Computed values

Compound, System, Method, Adhesion energy between the two layers [J m⁻²]
ZrAsBr, "isolated sheet, two layers, turned 180°, As over Br", PBE+D3(BJ), 0.267
SnSe2, "isolated sheet, two layers, parallel, Se over a deeper Se", MACE-MPA-0+D3(BJ) (machine-learned potential), 0.386
WSTe, "isolated sheet, two layers, turned 180°, S over a hollow", PBE+D3(BJ), 0.530
ZrSeTe, "isolated sheet, two layers, parallel, Te over a hollow", PBE+D3(BJ), 0.457